Crystal	Space group	Theory	Remark	Electro-optic tensor element r11 [pm/V]
SrCaP2	P-62m	r2SCAN and r2SCAN+rVV10	signs depend on the cell's orientation	-0.19